DFT results

Task: estimate the HSE06 with r2SCAN's spin-orbit shift result for a vertical BiOCl/In2Se3-oct heterostructure of monolayers.
Answer: theoretical energy gap of In2Se3-oct 1.50 eV and theoretical energy gap of BiOCl 3.51 eV

Q: What does r2SCAN give for Y2NiIrSi4 (space group #38)?
A: The principal EFG component Vzz at the Ni site is 0.52 ×10²¹ V/m², the Ni NQCC (absolute value) is 2.04 MHz and the highest nuclear quadrupole resonance frequency of nickel is 1.03 MHz.

Task: estimate the r2SCAN result for TiTa3Nb6 (space group P21/m).
Answer: D(EF) with spin-orbit interaction 1.37 per eV per atom and atomization energy per atom with SOC 6.51 eV atom⁻¹

Task: estimate the r2SCAN with HSE06 band edges result for Ti on Ta's site in Ta2Ni3S8 (space group Pbam) (in the growth that favours it most).
Answer: energy of defect formation with the Fermi level at the gap centre 0.65 eV

Task: estimate the r2SCAN result for V2PdPt (space group #65).
Answer: fractional change in magnetic moment per fractional change in volume 4.25 and K 189 GPa

Task: estimate the r2SCAN result for BaMg3Ge2 (space group #12).
Answer: mean Bader atomic volume of barium 28.6 Å^3, mean Bader atomic volume of magnesium 8.7 Å^3 and mean Bader atomic volume of germanium 46.4 Å^3

Q: What does r2SCAN with spin–orbit coupling give for p-type carriers in cobalt diarsenide (space group #58) (remark: The undoped crystal's own electrons and holes change the coefficient by 10 μV/K or more up to 10²¹ per cm³ at 300 K, up to 10²¹ at 600 K and up to 10²¹ at 900 K, and the second set's often at heavier doping and lower temperature too. Those values, of which some even have their sign reversed, hang on the overlap, and on giving electrons and holes the same relaxation time. r2SCAN can close a real gap. HSE06 gives these bands no gap)?
A: The Seebeck coefficient at 600 K and a carrier concentration of 1e+18 cm⁻³ is -15 μV/K, the Seebeck coefficient at 600 K and a carrier concentration of 1e+19 cm⁻³ is -15 μV/K, the Seebeck coefficient at 600 K and a carrier concentration of 1e+20 cm⁻³ is -15 μV/K and the Seebeck coefficient at 600 K and a carrier concentration of 1e+21 cm⁻³ is -16 μV/K.

Q: What does r2SCAN give for Ca2AuZn (space group Amm2)?
A: The R(450 nm) is 52 %, the R(550 nm) is 65 %, the R(633 nm) is 74 % and the R(650 nm) is 74 %.

Q: What does r2SCAN+rVV10 give for Ba2Hf3S8 (space group #12)?
A: The phonon cutoff frequency is 364 cm-1, the mean vibrational frequency is 186 cm-1, the equivalent Debye temperature for the first phonon frequency moment is 357 K, the largest phonon DOS gap is 0 cm-1, the energy of zero-point lattice vibrations is 34.6 meV atom⁻¹ and the gravimetric heat capacity at constant volume (298 K) is 0.280 J g⁻¹ K⁻¹.

Task: estimate the r2SCAN+rVV10 result for a SiO2(100) [P41212]/WSe2(0001) junction, lattice match 2.
Answer: shortest distance across the interface 2.60 Å

Task: estimate the r2SCAN result for Au2Sn (space group I4/mmm).
Answer: width of the hyperbolic frequency range 0.00 eV and average interband contribution to Im(ε) in the 800–2500 nm range 33

Q: What does SCAN give for Pt2Cu3Au3 (space group #10) (remark: doubtful: it includes the strain energy of another functional's geometry)?
A: The ΔEf is -0.1 eV atom⁻¹.

Task: estimate the SCAN+rVV10 result for LiAlSiO4 (space group #82) (remark: doubtful).
Answer: reciprocal of the direction-averaged inverse hole effective mass 5.354 m_e

Q: What does r2SCAN with spin–orbit coupling give for NdPdAs (space group P63/mmc) (remark: The undoped crystal's own electrons and holes change the coefficient by 10 μV/K or more up to 10²⁰ per cm³ at 300 K, up to 10²¹ at 600 K and up to 10²¹ at 900 K, and the second set's often at heavier doping and lower temperature too. Those values, of which some even have their sign reversed, hang on the overlap, and on giving electrons and holes the same relaxation time. r2SCAN can close a real gap. In the DFT code and without spin-orbit coupling, HSE06 gives these bands no gap)?
A: The ratio of electrical conductivity to relaxation time at 300 K without doping is 78 ×10¹⁸ per Ω m s, the ratio of electrical conductivity to relaxation time at 600 K without doping is 83 ×10¹⁸ per Ω m s and the ratio of electrical conductivity to relaxation time at 900 K without doping is 90 ×10¹⁸ per Ω m s.

Task: estimate the r2SCAN+rVV10 with HSE06 band edges result for the point defect V(S) in SrSbS2F (space group #2) (site 2i at 0.22 0.96 0.19) (remark: further charges may be stable).
Answer: N_unpaired (q = +2) 0.00, N_unpaired (q = +1) 1 and N_unpaired (q = 0) 0.00

Q: What does SevenNet-l3i5 (machine-learned potential) give for manganese telluride (space group #87) (remark: doubtful: the cell is unstable against strain in DFT)?
A: The elastic constant C44 is 14.90 GPa, the Poisson's ratio νH in the Hill approximation is 0.307, the longitudinal wave velocity of the polycrystalline aggregate is 2.755 km s⁻¹, the transverse acoustic velocity vT in polycrystalline form is 1.454 km s⁻¹ and the Debye temperature from elastic constants is 160.1 K.
In the lab, MnTe (hexagonal, P63/mmc) shows a longitudinal speed of sound of 3.32 km/s (306 K, in 40 kOe magnetic field), a transverse speed of sound of 1.73 km/s (321 K, in 40 kOe magnetic field) and a Debye temperature of 160 K.

Q: What does r2SCAN give for Sc4Zn2InGa (space group R-3m)?
A: The interband ε2 at 0.5 eV is 26, the interband ε2 at 0.75 eV is 13, the interband ε2 at 1 eV is 13, the interband ε2 at 1.25 eV is 31, the interband ε2 at 1.5 eV is 27 and the interband ε2 at 2 eV is 22.

Task: estimate the r2SCAN result for Ti2Sn (space group P63/mmc) (at 300 K).
Answer: percentage ratio of third-order to harmonic forces under classical thermal sampling 14, Γ_4ph as a percentage of Γ_total for heat-carrying phonons 7 and off-diagonal contribution to lattice thermal conductivity in percent 1

Task: estimate the r2SCAN result for Co2Ni2Pt (space group #139).
Answer: maximum local magnetic moment 2.08 μ_B, magnetization 1.13 T, modulus of the electron spin polarization P(EF) 55 % and FM stabilisation energy against the most favourable competing order 24 meV per magnetic atom

Task: estimate the r2SCAN+rVV10 result for Zn3SnSe5 (space group P-421m).
Answer: ΔEf -0.7 eV atom⁻¹

Q: What does r2SCAN+U ΔSCF, scaled to measurement give for Ba2Mg(BO3)2 (space group #166)?
A: The estimated E_abs (Ce³⁺, lowest 4f→5d) is 4.14 eV.

Task: estimate the HSE06 result for Zn2Ga2Sn (space group #164) (on the lattice of Au2Ga2Sn).
Answer: theoretical Eg 0.0 eV

Task: estimate the r2SCAN result for YAg3Zn (space group #11).
Answer: R(450 nm) 67 %, R(550 nm) 73 %, R(633 nm) 75 % and R(650 nm) 75 %

Q: What does r2SCAN+rVV10 give for K2Na4BiSb (space group #187)?
A: The Na–Sb nearest-neighbor distance is 3.09 Å, the Na–Bi nearest-neighbor distance is 3.13 Å, the K–Bi nearest-neighbor distance is 3.36 Å and the K–Sb nearest-neighbor distance is 3.36 Å.